Computed values

Rb2NaRhI4Br2 in C2/m was studied in DFT (LDA), where its volume of the unit cell (Z = 2) equals 674.3 Å³ and its volume per atom equals 33.71 Å³.
CsRb3Mg4Bi4 in No. 107 was studied in DFT-HSE06, where its unit-cell volume equals 884.5 Å³ and its number of formula units Z equals 2.
Within r2SCAN+rVV10, SnWMoS6 in No. 8 is found to have a conventional cell volume of 356.1 Å³ and a number of formula units Z of 2.
Tl2PbCdSe4 in No. 156 was studied in r2SCAN+rVV10, where its unit cell volume (8 atoms) equals 242.7 Å³.
ordered In0.375Sc0.625N in No. 156 was studied in PET-OMAD-S+D3(BJ) (machine-learned potential), where its volume of the unit cell (16 atoms) equals 215.0 Å³ and its volume per atom equals 13.44 Å³.
LuScFe3Co in No. 198 was studied in DFT-r2SCAN, where its cell volume equals 358.8 Å³ and its number of atoms in the cell equals 24.
Within DFT (LDA), K4OBr2 in I4/mmm is found to have a unit cell volume (14 atoms) of 399.6 Å³ and a volume per atom of 28.54 Å³.
Fr3RbBrCl3 in Amm2 was studied in DFT-r2SCAN, where its cell volume V equals 714.8 Å³, its number of formula units Z equals 2 and its volume per atom equals 44.68 Å³.
W2GePt3 in Cm was studied in DFT-PBEsol, where its unit cell volume (Z = 2) equals 180.2 Å³.
Within HSEsol, Hg2Zn2Se3Te in No. 8 is found to have a volume of the unit cell (16 atoms) of 425.5 Å³ and a volume per atom of 26.59 Å³.
Within DFT-HSE06, Li2GeTe3 in No. 44 is found to have a unit cell volume of 362.2 Å³ and a number of atoms in the cell of 12.
In2Sb2B3N7 in No. 44 was studied in PET-OMat-S (machine-learned potential), where its unit cell volume (Z = 2) equals 325.8 Å³.
Li2HgSnS2Te2 in No. 5 was studied in DFT-r2SCAN, where its unit cell volume (Z = 2) equals 442.3 Å³.
Within PET-OMAD-S (machine-learned potential), TlKCl2 in No. 166 is found to have a conventional cell volume (hexagonal axes) of 373.5 Å³, a number of formula units Z of 3 and a volume per atom of 31.13 Å³.
Within DFT-PBEsol, Ga4NP2Sb in P3m1 is found to have a unit cell volume (8 atoms) of 157.5 Å³.
PdZrTe2 in No. 14 was studied in r2SCAN+rVV10, where its cell volume equals 432.3 Å³ and its number of formula units Z equals 4.